Computed values

Q: What does r2SCAN give for MoFe₄Pt (F-43m) (remark: metallic, and in good metals electrons carry most of the heat)?
A: The Pugh ratio (K/G) is 1.93, the longitudinal wave velocity is 5.42 km s⁻¹, the S-wave velocity V_S is 3.00 km s⁻¹, the average sound speed v_avg is 3.34 km s⁻¹, the Θ_D is 425 K and the glass limit of κ_lat is 1.2 W m⁻¹ K⁻¹.

Task: estimate the r2SCANh result for CaHgO₂ (R-3m) (remark: without LO-TO splitting).
Answer: highest Γ-point phonon frequency 681 cm-1

Task: estimate the r2SCAN result for LaYMg₆ (P-6m2).
Answer: unscreened plasma energy of the conduction electrons 2.65 eV, unscreened plasma energy (minimum over polarisation directions) 2.56 eV, first (lowest) plasmon energy 11.10 eV, plasmonic quality factor −ε_1/ε_2 at 633 nm 0.53, percentage of solar radiation absorbed by an opaque slab 35 % and luminous transmittance of a 10 nm thick film 27 %

Task: estimate the an optimally tuned hybrid with spin-orbit coupling result for Lu₂MgHfN₄ (I4/mmm).
Answer: computed band gap E_g 1.11 eV

Q: What does r2SCAN+rVV10 with HSE06 band edges give for a film of Rh₂P (111) on Ca₅P₃O₁₂F (11-20) (remark: this method failed a lab check: a barrier's change between two metals on one substrate)?
A: The E_c − E_F at the interface is 4.09 eV and the E_F − E_v at the interface is 3.45 eV.

Q: What does r2SCAN with HSE06 band edges give for a vacancy on the Nb sublattice in CuNbO₃ (P2₁/c)?
A: The (4-/5-) defect level above the top of the valence band is 1.47 eV and the (4-/5-) defect level below the bottom of the conduction band is 0.34 eV.

Q: What does r2SCAN+rVV10 give for CoBiSe (Pmn2₁)?
A: The mean density of states in a window of roughly ±0.2 eV centred on E_F is 0.310 states/eV per atom.

Q: What does r2SCAN+D3(BJ) give for MgLa2Zn3Al4 (P-4m2)?
A: The mean density of states in a window of roughly ±0.4 eV centred on E_F is 0.312 states/eV per atom.

Task: estimate the r2SCAN result for Ta2Rh3Ir3 (Pmmm).
Answer: volume 14.6 Å³ per atom

Task: estimate the r2SCAN+U result for Mn₃CrP₆Te₂O₂₄ (P1).
Answer: depth of the opposite-spin VBM below the overall VBM 0.28 eV and E_CBM(opposite spin) − E_CBM 1.40 eV

Task: estimate the r2SCAN result for Ba₄PbTi₂SnO₁₂ (P4/mmm).
Answer: ρ 7.01 g/cm^3, ΔE vs. competing phases 6 meV/atom and E_coh 5.68 eV/atom

Q: What does r2SCAN+rVV10 and r2SCAN give for Ag₂InGaTe₂Se₂ (C2)?
A: The maximum e_33 over all directions is 0.20 C/m², the longitudinal piezoelectric d constant maximised over direction is 5.2 pC/N, the highest shear-mode piezoelectric charge coefficient is 12.5 pC/N, the absolute value of the hydrostatic piezoelectric charge coefficient is 0.3 pC/N, the longitudinal piezoelectric g constant maximised over direction is 49.1 mV m/N and the largest squared electromechanical coupling coefficient for thickness vibration is 0.5 %.